- dicobalt phosphide (Co2P) [Fm-3m, no. 225]: PBEsol+DMFT Sommerfeld parameter γ 4.482 mJ/(mol K²)
- Ca8As5Se [I-4, no. 82]: r2SCAN+rVV10 energy above hull (E_hull) 16 meV atom⁻¹, cohesive energy of the solid 4.05 eV per atom, density of states at the Fermi energy 0.46 per eV per atom, unrenormalised electronic heat capacity coefficient 15.1 mJ/(mol K²), ρ 3.67 g cm⁻³
- (100)-oriented LaRu2SiAs surface [I4mm, no. 107], 6.3 Å thick film: PBEsol+DMFT Sommerfeld parameter γ 13.815 mJ/(mol K²)
- a-Sb52Sn12Te36: r2SCAN+rVV10 (remark: a learned potential made the glass) vibrational entropy S_vib at 300 K 6.04 k_B per atom, zero-point energy per atom 16.8 meV atom⁻¹